compound	space group	method	plasma frequency [eV]	rms electron group velocity at EF [×10⁵ m/s]	λ × ρ0 [×10⁻¹⁶ Ω m²]	lowest plasma frequency ωp [eV]	maximum plasma frequency [eV]	ρλ along the most favorable axis [×10⁻¹⁶ Ω m²]
Ba2Pd2Sb	No. 15	r2SCAN+rVV10	1.85	2.55	42.2	1.19	2.29	30.4